DFT results

At the r2SCAN+rVV10 level, non-crystalline C50H50 (at.%, 2.273 g/cm3) (remark: a learned potential made the glass; the glass is under strong stress) shows a high-frequency dielectric constant of 4.44 and a static relative permittivity of 4.54.
According to r2SCAN+rVV10, non-crystalline Si48N23H29 (2.464 g/cm3) (remark: a learned potential made the glass) has a high-frequency dielectric constant of 8.00 and a static relative permittivity of 11.3.